DFT results

| Compound | Space group | Functional | Remark | Result |
|---|---|---|---|---|
| NbAlCSi | R3m, #160 | optB88-vdW | - | cell volume V (hexagonal axes) 162.7 Å³; number of formula units Z 3 |
| C10Br8 | P21/c, #14 | rVV10 | doubtful: it relaxed to a cell whose proportions differ from the given one's by over 8% | cell volume (36 atoms) 740.6 Å³ |
| hexagonal BiK3 | P63cm, #185 | r²SCAN+rVV10 | - | unit-cell volume 1056 Å³; number of atoms in the cell 24; volume per atom 44.01 Å³ |
| Al5RuSc | P4/mmm, #123 | rMS-RPBEl | - | cell volume V 120.9 Å³; number of formula units Z 1 |
| CsTiBr3 | P63/mmc | r²SCAN+U+rVV10 | - | volume of the unit cell 322.6 Å³; number of atoms in the cell 10 |
| SiCO4 | P21, #4 | r2SCAN | - | unit-cell volume (Z = 2) 127.2 Å³ |
| Pd5Pt4Ag | P4/mmm | r2SCAN | - | unit-cell volume 152.6 Å³; number of formula units Z 1 |
| ordered CdZr0.5Ti0.5O3 | P4/mmm, #123 | MACE-MPA-0 (machine-learned potential) | - | unit cell volume (10 atoms) 131.5 Å³ |
| CoSi | Immm, #71 | PBEsol | - | unit cell volume 91.11 Å³; number of formula units Z 4 |
| AlMoTi2 | P42/mmc, #131 | LDA | - | conventional cell volume 121.2 Å³; number of atoms in the cell 8 |
| PbO | P212121, #19 | r2SCAN | - | unit cell volume 316.8 Å³; number of atoms in the cell 16 |
| YMoB4 | Pbam | r2SCAN | - | unit cell volume (24 atoms) 253.9 Å³; volume per atom 10.58 Å³ |
| CsTaBr6 | R-3 | MS-PBEl | - | volume of the unit cell (hexagonal axes, 24 atoms) 1106 Å³ |
| C14H40N6O16 | P-1, #2 | r²SCAN+rVV10 | - | volume of the unit cell (76 atoms) 607.2 Å³; volume per atom 7.990 Å³ |
| Cu3Hg2Ti | P-3m1, #164 | r²SCAN+SOC | - | volume of the conventional unit cell 91.19 Å³; number of formula units Z 1; volume per atom 15.20 Å³ |
| α-Fe2O3 | R-3c, #167 | r²SCAN+D3 | - | cell volume (hexagonal axes) 297.0 Å³; number of atoms in the cell 30 |